| formula | symmetry | functional | result |
|---|---|---|---|
| sodium tetrahydrogallate (NaGaH4) | Cmcm | r²SCAN | average Bader volume of Na 10.0 Å^3; average Bader volume of Ga 16.4 Å^3; average Bader volume of H 12.9 Å^3 |
| Bi2Se2S | R3m | r2SCAN+rVV10 | average Bader volume of Bi 23.6 Å^3; average Bader volume of Se 31.5 Å^3; average Bader volume of S 30.3 Å^3 |
| FP5Sr8 | I-4 | r2SCAN+rVV10 | average Bader volume of Sr 20.5 Å^3; average Bader volume of P 39.7 Å^3; average Bader volume of F 21.8 Å^3 |
| potassium lanthanum ferrocyanide (KLaFe(CN)6) | P-31c | r²SCAN | average Bader volume of K 21.5 Å^3; average Bader volume of La 20.4 Å^3; average Bader volume of Fe 7.8 Å^3; average Bader volume of C 11.0 Å^3; average Bader volume of N 23.4 Å^3 |
| K2HgSnTe4 | I-42m | r2SCAN+rVV10 | average Bader volume of K 21.6 Å^3; average Bader volume of Hg 27.1 Å^3; average Bader volume of Sn 23.9 Å^3; average Bader volume of Te 43.9 Å^3 |
| In2PdYb | Cmcm | r²SCAN | average Bader volume of Yb 17.7 Å^3; average Bader volume of Pd 23.2 Å^3; average Bader volume of In 24.1 Å^3 |
| Ga16Mg13 | I-43m | r²SCAN | average Bader volume of Mg 7.6 Å^3; average Bader volume of Ga 28.1 Å^3 |
| CaMoO6Sb | C2/c | r2SCAN+U | average Bader volume of Ca 12.6 Å^3; average Bader volume of Mo 9.5 Å^3; average Bader volume of Sb 9.1 Å^3; average Bader volume of O 14.8 Å^3 |
| NbPd12V3 | P4/mmm | r²SCAN | average Bader volume of Nb 12.5 Å^3; average Bader volume of V 10.4 Å^3; average Bader volume of Pd 16.2 Å^3 |
| Ba2MnO22Sr6Ti7 | Cmm2 | r2SCAN+U | average Bader volume of Ba 20.9 Å^3; average Bader volume of Sr 16.0 Å^3; average Bader volume of Mn 13.6 Å^3; average Bader volume of Ti 8.0 Å^3; average Bader volume of O 12.8 Å^3 |
| Ba3AcSb3 | Cc | r2SCAN+rVV10 | average Bader volume of Ba 30.0 Å^3; average Bader volume of Ac 30.2 Å^3; average Bader volume of Sb 52.3 Å^3 |
| LaSe2Tl | P63/mmc | r2SCAN+rVV10 | average Bader volume of Tl 32.8 Å^3; average Bader volume of La 22.2 Å^3; average Bader volume of Se 36.0 Å^3 |
| C15H17NO2S | P21 | r2SCAN+rVV10 | average Bader volume of C 10.6 Å^3; average Bader volume of H 6.4 Å^3; average Bader volume of O 18.2 Å^3; average Bader volume of N 14.2 Å^3; average Bader volume of S 5.5 Å^3 |
| Ba2Ga5Sn3 | C2/c | r²SCAN | average Bader volume of Ba 27.9 Å^3; average Bader volume of Ga 22.7 Å^3; average Bader volume of Sn 30.6 Å^3 |
| La2Ni3P4Ru | P-4m2 | r²SCAN | average Bader volume of La 19.1 Å^3; average Bader volume of Ni 12.0 Å^3; average Bader volume of Ru 16.7 Å^3; average Bader volume of P 16.6 Å^3 |
| GePd5Zr | P4/mmm | r²SCAN | average Bader volume of Zr 12.4 Å^3; average Bader volume of Pd 17.5 Å^3; average Bader volume of Ge 13.2 Å^3 |
| Li14MgSi4 | I-42d | r²SCAN | average Bader volume of Li 4.0 Å^3; average Bader volume of Mg 8.3 Å^3; average Bader volume of Si 59.7 Å^3 |
| Ba6Mg23 | Fm-3m | r²SCAN | average Bader volume of Ba 35.5 Å^3; average Bader volume of Mg 27.8 Å^3 |
| O13Te5Y2 | P-1 | r2SCAN+rVV10 | average Bader volume of Y 12.2 Å^3; average Bader volume of Te 17.8 Å^3; average Bader volume of O 14.5 Å^3 |
| La3Ru2Cu2Ge4 | Immm | r²SCAN | average Bader volume of La 22.3 Å^3; average Bader volume of Ru 18.6 Å^3; average Bader volume of Cu 18.9 Å^3; average Bader volume of Ge 20.9 Å^3 |
| In3Sr | Cmcm | r²SCAN | average Bader volume of Sr 21.3 Å^3; average Bader volume of In 31.3 Å^3 |
| Bi2FeO6Ti | P21/c | r2SCAN+U | average Bader volume of Bi 16.5 Å^3; average Bader volume of Fe 9.4 Å^3; average Bader volume of Ti 6.8 Å^3; average Bader volume of O 12.4 Å^3 |
| AgAlI4 | I-4 | r2SCAN+rVV10 | average Bader volume of Ag 25.2 Å^3; average Bader volume of Al 6.8 Å^3; average Bader volume of I 49.6 Å^3 |
| hexagonal lanthanum(III) chloride | - | r2SCAN+rVV10 | average Bader volume of La 19.5 Å^3; average Bader volume of Cl 27.5 Å^3 |